Simulation summary

When BaCu2Ga (No. 59) is calculated with DFT-r2SCAN, the C_abs/V of a small sphere in water (400–700 nm) is 31 μm²/μm³ and the C_abs/V of a small sphere in water (700–1350 nm) is 5.3 μm²/μm³.

When La3ZnIn2 (No. 164) is calculated with DFT-r2SCAN, the C_abs/V of a small sphere in water (400–700 nm) is 18 μm²/μm³ and the C_abs/V of a small sphere in water (700–1350 nm) is 4.4 μm²/μm³.